Calculated properties

Al$_{2}$HgO$_{4}$ (Fd$\bar{3}$m, #227) by hybrid DFT (HSE06) → theoretical E$_{g}$ 2.9 eV
MnO$_{6}$SnY$_{2}$ (R3, #146), at 300 kelvin by r2SCAN+U → median free path ℓ of the phonons that carry heat 57 nm, median group velocity of heat-carrying phonons 3.0 km/s, thermal-conductivity-weighted median phonon lifetime 15 ps
O$_{33}$Ta$_{9}$Y$_{7}$ (Cm, #8) by hybrid DFT (HSE06) → volume per atom 13 Å³ per atom
GaGe$_{2}$Sr (P$\bar{3}$m1, #164) by DFT (r2SCAN) → reflectance (λ = 450 nm) 51 %, reflectance (λ = 550 nm) 47 %, reflectance (λ = 633 nm) 48 %, reflectance (λ = 650 nm) 49 %
CuPdTa (P$\bar{6}$m2, #187) by DFT-PBEsol → lowest q = 0 optical phonon frequency ν$_{opt}$ (minus sign if imaginary) 71.94 cm⁻¹, ab-plane electron-phonon resistivity at room temperature 25.50 μΩ·cm, phonon-limited resistivity along the c axis at room temperature 20.14 μΩ·cm, electron-phonon coupling strength λ 0.710, electron mean free path at room temperature 3.999 nm
In4NPSb2 (R3m) by PET-MAD-S 1.6 (machine-learned potential) → c$_{44}$ 19.07 GPa, VRH Poisson's ratio 0.349, H$_{V}$ (empirical estimate) 2.765 GPa, polycrystalline longitudinal sound velocity 3.727 km/s, S-wave velocity of the polycrystalline material 1.793 km/s, Debye temperature from elastic constants 199.4 K
Mg$_{8}$Y$_{3}$ (R$\bar{3}$m, #166) by DFT (r2SCAN) → shortest Mg–Mg bond length 3.07 angstrom, nearest-neighbour Y–Mg distance 3.13 angstrom
S$_{6}$SnTaTi (R3, #146), +0.8% isotropic strain within the (0001) plane by r2SCAN+D3(BJ) → a 6.239 angstrom, c 17.18 angstrom, density 4.645 g/cc, mean NN distance 2.428 angstrom, shortest center-to-vertex distance in the S coordination polyhedron 2.406 angstrom, longest S–neighbour distance in the first coordination sphere 2.617 angstrom
FeGdSi (P4/nmm, #129) by DFT (r2SCAN) → reflectance (λ = 450 nm) 42 %, reflectance (λ = 550 nm) 46 %, reflectance (λ = 633 nm) 48 %, reflectance (λ = 650 nm) 48 %
AlAu$_{2}$Zn$_{3}$ (Cmcm, #63) by DFT (r2SCAN) → Im ε$_{inter}$ at ħω = 0.5 eV 59, Im ε$_{inter}$ at ħω = 0.75 eV 50, Im ε$_{inter}$ at ħω = 1 eV 34, Im ε$_{inter}$ at ħω = 1.25 eV 22, Im ε$_{inter}$ at ħω = 1.5 eV 18, Im ε$_{inter}$ at ħω = 2 eV 16
calcium zirconium phosphate (R$\bar{3}$, #148), electrons by r2SCAN + spin-orbit coupling (remark: The electrons are so heavy that they may hop rather than move in bands, which the calculation assumes) → Seebeck coefficient (1e+18 cm⁻³ doping, 900 K) -783 μV/K, Seebeck coefficient (1e+19 cm⁻³ doping, 900 K) -584 μV/K, Seebeck coefficient (1e+20 cm⁻³ doping, 900 K) -385 μV/K, Seebeck coefficient (1e+21 cm⁻³ doping, 900 K) -183 μV/K
TaCoRuCu (Pmmm) by DFT (r2SCAN) → logarithmic derivative of the magnetic moment with respect to volume 1.80, bulk modulus 225 GPa